Compound  Space group  Theory  Result
ordered PbSe₀.₅Te₀.₅  No. 166  PBEsol  unit cell volume (hexagonal axes, 12 atoms) 369.9 Å³; volume per atom 30.82 Å³
Zn2SeTe  R3m  r²SCAN  unit cell volume (hexagonal axes, 12 atoms) 307.4 Å³
Cs₂N₃Br  No. 127  r2SCAN+rVV10  unit cell volume (Z = 2) 320.0 Å³
Ba2NbMoO6  Fm-3m  HSE06  unit cell volume (40 atoms) 545.6 Å³; volume per atom 13.64 Å³
L12 Co₃Nb  No. 221  r²SCAN  unit cell volume 46.73 Å³; number of formula units Z 1
In₃B₂F₈  No. 166  r²SCAN  unit cell volume (hexagonal axes) 673.5 Å³; number of atoms in the cell 39; volume per atom 17.27 Å³
AgCuTi  No. 194  HISS  unit cell volume 90.52 Å³; number of atoms in the cell 6
PtBrCl  Pmn21  r2SCAN+rVV10  unit cell volume (Z = 2) 146.2 Å³; volume per atom 24.36 Å³
MgLi₂GeO₄  No. 31  r2SCANh  unit cell volume (16 atoms) 170.2 Å³
Sr4MgZnSb3As  Cm  PBEsol  unit cell volume 619.6 Å³; number of formula units Z 2; volume per atom 30.98 Å³
RuV2O7  P21/c  r2SCAN+rVV10  unit cell volume 407.2 Å³; number of formula units Z 4
MoTaHf₂C₄  No. 166  r²SCAN  unit cell volume (hexagonal axes) 276.0 Å³; number of atoms in the cell 24
MoCrC₂  No. 166  PET-OMat-S (machine-learned potential)  unit cell volume (hexagonal axes) 114.1 Å³; number of formula units Z 3
AuCs₂F₅  No. 12  r²SCAN  unit cell volume 707.8 Å³; number of formula units Z 4
Ga₂In₃ScN₆  No. 8  PET-OMat-S (machine-learned potential)  unit cell volume 344.4 Å³; number of atoms in the cell 24; volume per atom 14.35 Å³
vacancy-ordered double perovskite SnCs₂Br₆  -  r²SCAN  unit cell volume 1323 Å³; number of atoms in the cell 36; volume per atom 36.76 Å³
LiNa₃Br₄  No. 221  LDA  unit cell volume 184.8 Å³; number of formula units Z 1
NbHf₂TiSi₄  No. 47  PET-OMat-S (machine-learned potential)  unit cell volume (8 atoms) 132.5 Å³; volume per atom 16.56 Å³
LaCsTe₂  No. 12  r2SCAN+rVV10  unit cell volume (Z = 10) 1704 Å³
Cs2NaAuO  P4/mmm  PBEsol  unit cell volume (5 atoms) 153.5 Å³; volume per atom 30.70 Å³
Li2SrNb2O7  I4/mmm  MACE-MPA-0 (machine-learned potential)  unit cell volume 298.7 Å³; number of atoms in the cell 24
BiZnCa₂Sb  No. 59  r2SCAN+rVV10  unit cell volume 286.3 Å³; number of atoms in the cell 10
AlB₂N₂P  No. 156  PBE  unit cell volume (6 atoms) 57.36 Å³; volume per atom 9.561 Å³
ordered Zn₀.₇₅Cd₀.₂₅Se  No. 215  PBEsol  unit cell volume 189.5 Å³; number of atoms in the cell 8; volume per atom 23.69 Å³